DFT (PBEsol) gives double perovskite Ba2NiWO6 a volume of the unit cell of 512.4 Å³ and a number of atoms in the cell of 40. DFT (PBE) predicts that Zn3CSe in No. 156 has a volume of the unit cell of 77.79 Å³ and a number of atoms in the cell of 5. revPBE gives ordered Ta0.5Nb0.5C in No. 123 a volume of the unit cell of 45.34 Å³ and a number of atoms in the cell of 4. r²SCAN+SOC predicts that Nb4C2PS in No. 187 has a volume of the unit cell of 109.9 Å³ and a number of atoms in the cell of 8. DFT-LDA gives CaScS2 in No. 166 a volume of the unit cell (hexagonal axes, 12 atoms) of 224.2 Å³. DFT (r2SCAN) gives GdYbON in No. 160 a volume of the unit cell (hexagonal axes, 12 atoms) of 173.2 Å³ and a volume per atom of 14.43 Å³. LC-ωPBE+SOC gives Na2CaPbBr6 in No. 146 a volume of the unit cell (hexagonal axes, Z = 3) of 967.1 Å³. r²SCAN+SOC predicts that V2Ru2Ga in Cmcm has a volume of the unit cell (Z = 4) of 267.2 Å³. DFT (PBEsol) predicts that Nb5MoCN5 in P3m1 has a volume of the unit cell of 127.5 Å³ and a number of formula units Z of 1. DFT (r2SCAN) gives Ta2Mo in No. 139 a volume of the unit cell (Z = 2) of 102.7 Å³. PET-OMAD-S (machine-learned potential) predicts that Cu2Cd3Sn in Cmmm has a volume of the unit cell (12 atoms) of 216.8 Å³. DFT (r2SCAN) gives Ti2CuAg in P4/mmm a volume of the unit cell (Z = 1) of 61.77 Å³ and a volume per atom of 15.44 Å³. r²SCAN+SOC gives CaTi2Ir2 in No. 139 a volume of the unit cell of 193.4 Å³ and a number of atoms in the cell of 10. r²SCAN+U predicts that MgV2O4 in Ama2 has a volume of the unit cell (28 atoms) of 269.9 Å³. r²SCAN+D3(BJ) predicts that BaGa2Sb in No. 99 has a volume of the unit cell of 117.0 Å³ and a number of formula units Z of 1. DFT (r2SCAN) predicts that AgZnSi3AsP4 in No. 1 has a volume of the unit cell (Z = 1) of 196.8 Å³. DFT (r2SCAN) gives Li3AlP2 in No. 72 a volume of the unit cell (24 atoms) of 392.2 Å³ and a volume per atom of 16.34 Å³. rMS-RPBEl predicts that AgBiF4 in No. 123 has a volume of the unit cell of 97.18 Å³ and a number of atoms in the cell of 6. MACE-MPA-0 (machine-learned potential) gives La2YScO6 in No. 14 a volume of the unit cell of 290.2 Å³ and a number of atoms in the cell of 20. DFT (r2SCAN) predicts that francisite-type ErCu3O2(SeO3)2Cl has a volume of the unit cell of 409.8 Å³ and a number of formula units Z of 2. DFT (r2SCAN) gives AcAu2 in I41/amd a volume of the unit cell of 324.5 Å³ and a number of atoms in the cell of 12. rigid-ion Morse (force field) gives ordered Ge0.5Si0.5O2 in No. 150 a volume of the unit cell of 218.0 Å³ and a number of atoms in the cell of 12. WC gives LiAlPtSn in No. 216 a volume of the unit cell of 258.5 Å³, a number of atoms in the cell of 16 and a volume per atom of 16.16 Å³. r²SCAN+rVV10 gives CsZr2Se6 in No. 71 a volume of the unit cell (Z = 2) of 477.7 Å³.